{"compound": "MnFe₅PtCo", "space_group": "Amm2, orthorhombic", "method": "GGA-PBEsol", "distance from Mn to its farthest first-shell neighbor [Å]": 3.021}